| crystal | space group | functional | unit cell volume [Å³] | number of formula units Z | volume per atom [Å³] |
|---|---|---|---|---|---|
| monoclinic Sb8Te3Se3 | #12 | PET-OMAD-S+D3(BJ) (machine-learned potential) | 769.2 | 2 | 27.47 |